mullite-type Mn2LaO5, 600 K by r2SCAN+U => cubic anharmonicity of the forces at classical thermal amplitudes as a percentage of the harmonic term 20, four-phonon percentage of the total scattering rate of heat-carrying phonons 5, Wigner coherence term as a percentage of total κ_L 10
Al2HfO5 (Cmcm), holes by HSE06+SOC => Seebeck coefficient α for a doping density of 1e+18/cm³ at 600 K 706 μV/K, Seebeck coefficient α for a doping density of 1e+19/cm³ at 600 K 508 μV/K, Seebeck coefficient α for a doping density of 1e+20/cm³ at 600 K 318 μV/K, Seebeck coefficient α for a doping density of 1e+21/cm³ at 600 K 159 μV/K
In2BaSe4 (Fddd, No. 70), Ba_{In}, 32h position, fractional coordinates 0.09, 0.3, 0.25 by r2SCAN+rVV10 with HSE06 band edges (remark: further charges may be stable) => no. of unpaired electrons for defect charge 0 1, no. of unpaired electrons for defect charge -1 0.00
Rb2SnAs2 (Ibam), electrons by r2SCAN+SOC => Seebeck coefficient α for a doping density of 1e+18/cm³ at 900 K -743 μV/K, Seebeck coefficient α for a doping density of 1e+19/cm³ at 900 K -552 μV/K, Seebeck coefficient α for a doping density of 1e+20/cm³ at 900 K -358 μV/K, Seebeck coefficient α for a doping density of 1e+21/cm³ at 900 K -172 μV/K
BaTiO3 (barium titanate) (C222_1, No. 20), H_{O} (site 5 of 5), 1 of 18 replaced by HSE06 (remark: doubtful) => cell spin magnetic moment 0.500 Bohr magnetons, largest on-site spin moment 0.316 Bohr magnetons
cubic MgAg(100)/orthorhombic ZrO2(100) interface by r2SCAN+rVV10 with HSE06 band edges (remark: this method failed a lab check: a barrier's change between two metals on one substrate) => E_c − E_F at the interface 0.770 eV, E_F − E_v at the interface 4.73 eV
Zr8N5 (R-3m, No. 166) by anisotropic Eliashberg theory in r2SCAN => anisotropic Eliashberg T_c (r2SCAN, with any spin-orbit correction) 5.9 K
Ga5IrMg (P4/mmm, No. 123) by r2SCAN => Fermi-level density of states 0.25 per eV per atom
Mo2ScO6 (P-1, No. 2) by r2SCAN+U+rVV10 => magnetic moment per atom 0.00 Bohr magnetons per atom
Ti2NbZn (I4/mmm) by PET-OMat-S (machine-learned potential) (remark: without LO-TO splitting) => top zone-centre optical mode 268 cm^-1
Sr3BaO4 (Cmmm, No. 65) by r2SCAN => κ_L along a at 300 K (BTE, r2SCAN) 4.23 W/m·K, lattice thermal conductivity along the b axis at 300 K (BTE, r2SCAN) 3.82 W/m·K, c-axis lattice thermal conductivity at 300 K from the Boltzmann transport equation with r2SCAN 4.82 W/m·K, MFP below which phonons contribute 50% of κ_lat at 300 K (r²SCAN, BTE) 33.8 nm, directionally averaged lattice thermal conductivity κ_l at 300 K for a monoisotopic composition (Peierls–Boltzmann equation, r2SCAN) 4.30 W/m·K, four-phonon (4ph) share of scattering among the phonons responsible for heat transport at 300 K from the Peierls–Boltzmann equation in r2SCAN 11.0 %
ScAuO2 (P6_3/mmc, No. 194) by r2SCAN => average Au Bader charge 0.42 e, average Sc Bader charge 2.10 e, average O Bader charge -1.26 e